| formula | symmetry | theory | remark | result |
|---|---|---|---|---|
| HfNb3PtIn | P1 | PET-MAD-S 1.6 (machine-learned potential) | - | unit cell volume (Z = 2) 221.3 Å³ |
| CsNa3S2 | C2/m | GGA-PBEsol | - | unit cell volume 680.9 Å³; number of atoms in the cell 24 |
| SnGeCSi5 | Cm | r²SCAN | - | unit cell volume (16 atoms) 305.6 Å³ |
| Ru5Si3 | Pbam | r²SCAN | - | unit cell volume (16 atoms) 205.8 Å³ |
| tungsten trisulfide | P4/ncc | HSE06+D3 | - | unit cell volume (Z = 4) 387.5 Å³ |
| Ba2TiSnO6 | Fm-3m | revPBE | - | unit cell volume (Z = 4) 567.8 Å³ |
| Zr3HfTi2GeSi2 | Amm2 | PET-MAD-S 1.6 (machine-learned potential) | - | unit cell volume 333.1 Å³; number of formula units Z 2 |
| cubic boron arsenide | - | WC | - | unit cell volume (Z = 4) 109.0 Å³ |
| Pb3Ge2SeTe4 | R3m | GGA-PBEsol | - | unit cell volume (hexagonal axes) 876.2 Å³; number of formula units Z 3 |
| Ba2SOCl2 | C2 | HSE06+D3 | - | unit cell volume 339.5 Å³; number of formula units Z 2; volume per atom 28.29 Å³ |
| Hf2CrPt | P4/mmm | HSE | - | unit cell volume (4 atoms) 70.71 Å³ |
| HgCdGeO4 | Cmcm | r²SCAN | - | unit cell volume (Z = 4) 380.5 Å³ |
| BaB2F8 | P-3m1 | rev-vdW-DF2 | - | unit cell volume 152.6 Å³; number of formula units Z 1 |
| phosphorus trifluoride | Pnma | r2SCAN+rVV10 | - | unit cell volume 263.4 Å³; number of atoms in the cell 16 |
| hexagonal MnScO3 | - | HSE | - | unit cell volume (30 atoms) 327.3 Å³; volume per atom 10.91 Å³ |
| InGaI2 | R-3m | r2SCAN+rVV10 | - | unit cell volume (hexagonal axes) 448.4 Å³; number of formula units Z 3; volume per atom 37.37 Å³ |
| MgHfPtPd | F-43m | r²SCAN | - | unit cell volume 271.1 Å³; number of atoms in the cell 16 |
| Hf2Ag | Fmmm | SevenNet-l3i5 (machine-learned potential) | - | unit cell volume 249.6 Å³; number of atoms in the cell 12 |
| ZrTaAsS | P3m1 | GGA-PBE | - | unit cell volume 70.84 Å³; number of atoms in the cell 4 |
| rhombohedral perovskite lanthanum gallate | - | PET-OMAD-S+D3(BJ) (machine-learned potential) | - | unit cell volume (hexagonal axes, 30 atoms) 350.3 Å³ |
| InAsO4 | Pbcn | r²SCAN | - | unit cell volume 264.5 Å³; number of formula units Z 4; volume per atom 11.02 Å³ |
| Mo2TaNb3Al2C6 | Pm | PET-MAD-S 1.6 (machine-learned potential) | - | unit cell volume (14 atoms) 162.3 Å³; volume per atom 11.59 Å³ |
| Y6LuScO2 | Fm-3m | SevenNet-l3i5 (machine-learned potential) | - | unit cell volume (Z = 4) 913.5 Å³ |
| CsRhGe | P4/nmm | r2SCAN+rVV10 | - | unit cell volume (Z = 2) 211.2 Å³ |
| Ta2NbN5 | Cmcm | r²SCAN | - | unit cell volume (Z = 4) 409.3 Å³ |
| MnAgZnIn | P4mm | PET-OMat-S (machine-learned potential) | doubtful: it relaxed to a cell whose proportions differ from the given one's by over 8% | unit cell volume 67.88 Å³; number of atoms in the cell 4; volume per atom 16.97 Å³ |
| Be3Al5B4 | P-43m | r²SCAN | - | unit cell volume (12 atoms) 129.6 Å³; volume per atom 10.80 Å³ |
| AgV2O6 | P-1 | r²SCAN | - | unit cell volume (Z = 1) 104.3 Å³; volume per atom 11.59 Å³ |
| ZrTi2N3 | P-3m1 | GGA-PBE | - | unit cell volume 62.71 Å³; number of atoms in the cell 6 |
| Sc4Co3Cu | P4/mmm | r²SCAN | - | unit cell volume 127.4 Å³; number of atoms in the cell 8 |
| rock-salt lanthanum monotelluride | Fm-3m | r²SCAN | - | unit cell volume (8 atoms) 273.5 Å³; volume per atom 34.19 Å³ |
| GeSbI | R-3m | r2SCAN+D4 | - | unit cell volume (hexagonal axes) 614.3 Å³; number of formula units Z 6; volume per atom 34.13 Å³ |